Crystal; Symmetry; Case; Functional; Remark; Result
Nb2Mo4IrAl; Pm; -; r²SCAN; doubtful; resistivity at 300 K 202.5 μΩ cm
Pb4CdS5(110); I4, tetragonal; t_film = 12.9 Å; TM; -; theoretical smallest direct gap 1.497 eV